DFT results

| crystal | space group | theory | remark | result |
|---|---|---|---|---|
| tetragonal CsK₃Pd₂H₄ | P4/mmm | r²SCAN | - | total magnetic moment per formula unit 0.00 μB |
| orthorhombic BaSr₂Al₂Si₂ | Immm | r²SCAN | - | magnetic moment 0.00 μB per formula unit |
| orthorhombic Fe₂PtPd | Pmm2 | r²SCAN | another spin order may be lower | M_tot per f.u. 6.84 μB |
| Li3Ni2CoO6 | C2/m | r2SCAN+U | the magnetic order is undecided | magnetic moment per formula unit 0.00 μB |
| tetragonal Rb₂VRu₃As₄ | P4₂/mcm | r2SCAN+rVV10 | the magnetic order is undecided | magnetic moment 0.00 μB per formula unit |
| cubic Pt₇Al | Fm3̄m | r²SCAN | - | total spin moment per formula unit 0.00 μB |
| cubic Y₃Ir₄Ge₁₃ | Pm3̄n | r²SCAN | - | total spin moment per formula unit 0.00 μB |
| Ni5MnTi2O12 | P1 | r2SCANh | the magnetic order is undecided | total magnetic moment per formula unit 0.00 μB |